Calculated properties

orthorhombic Cu₂InBSe₄ in Ama2 by PET-OMat-S (machine-learned potential) -> conventional cell volume 676.8 Å³, number of formula units Z 4
orthorhombic Rb₃ZrF₇ in Fmm2 by r2SCAN meta-GGA -> unit cell volume 837.3 Å³, number of atoms in the cell 44
GaInP2 in P3m1 by PBE+D3(BJ) -> unit cell volume 184.4 Å³, number of formula units Z 2
C49 TiSi₂ by PET-OMat-S (machine-learned potential) -> cell volume V (Z = 4) 172.7 Å³
monoclinic Rh₂CoSe₆ in C2/m by MACE-MPA-0 (machine-learned potential) -> unit cell volume 342.7 Å³, number of formula units Z 2
trigonal ordered Si₀.₅Ge₀.₂₅Sn₀.₂₅ in P3m1 by GGA-PBE -> unit-cell volume 98.97 Å³, number of atoms in the cell 4
tetragonal CrPt₄Cu₃ in I4/mmm by r2SCAN meta-GGA -> volume of the conventional unit cell 219.0 Å³, number of formula units Z 2, volume per atom 13.69 Å³
tetragonal CuAuIn₂Te₄ in I4̄ by SevenNet-0 (machine-learned potential) -> unit-cell volume (16 atoms) 525.7 Å³
orthorhombic YReN₂ in Pnma by revTPSS -> cell volume V 186.6 Å³, number of atoms in the cell 16
cubic Y₆SnGeC₂ in Fm3̄m by r2SCAN-L -> volume of the unit cell 906.4 Å³, number of atoms in the cell 40, volume per atom 22.66 Å³
4H-ZnS in P6₃mc by DFT-LDA -> volume of the unit cell 149.3 Å³, number of atoms in the cell 8
orthorhombic YPtSiGe in Cmcm by MACE-MPA-0 (machine-learned potential) -> conventional cell volume 307.9 Å³, number of formula units Z 4, volume per atom 19.24 Å³
TiTaB2 in Amm2 by GGA-PBEsol -> volume of the unit cell (Z = 2) 85.70 Å³
C-type Y₂O₃ by r2SCAN meta-GGA -> unit-cell volume (Z = 16) 1193 Å³
triclinic CaV₂P₄O₁₄ in P1̄ by PBE+U -> unit cell volume 265.4 Å³, number of atoms in the cell 21, volume per atom 12.64 Å³
tetragonal ZrScSb in P4/nmm by r2SCAN meta-GGA -> unit cell volume 134.6 Å³, number of atoms in the cell 6